AlCuSe₄Si [I4̄] | hybrid DFT (HSE06) | unit cell volume (14 atoms) 329.7 Å³
N₄Sn₃Ta₉ [P3̄1m] | DFT-PBEsol | unit cell volume 498.9 Å³ | number of formula units Z 2
AlNb₄O₁₆Sb₃ [P1] | hybrid DFT (HSE06) (remark: doubtful: the cell isn't fully relaxed) | unit cell volume (Z = 1) 353.9 Å³ | volume per atom 14.75 Å³
Au₃Ni₂Y₃ [P6̄2m] | DFT (r2SCAN) | unit cell volume (Z = 1) 159.4 Å³
Hf₅Si₃ [P6₃/mcm] | DFT (r2SCAN) | unit cell volume 293.4 Å³ | number of formula units Z 2 | volume per atom 18.34 Å³
AlAs₂B [P4̄m2] | PBE+D3(BJ) | unit cell volume (4 atoms) 72.28 Å³
wakefieldite (O₄VY) | OFR2 | unit cell volume 315.8 Å³ | number of formula units Z 4 | volume per atom 13.16 Å³
Co₅Hf [F4̄3m] | mBEEF | unit cell volume 296.4 Å³ | number of formula units Z 4 | volume per atom 12.35 Å³
NbSTe [P2/m] | HSE06+D3(BJ) | unit cell volume (Z = 2) 125.9 Å³
CaPtY₂ [Cmcm] | DFT (r2SCAN) | unit cell volume (Z = 4) 458.6 Å³ | volume per atom 28.66 Å³
As₆BGaIn₄ [Cm] | DFT (LDA) | unit cell volume (Z = 2) 575.8 Å³
B₃ReRu [P6₃mc] | DFT (r2SCAN) | unit cell volume (Z = 2) 95.10 Å³ | volume per atom 9.510 Å³